First-principles data

crystal, space group, functional, volume of the unit cell [Å³], number of atoms in the cell
Ca3WO6, P21/c, LAK, 260.6, 20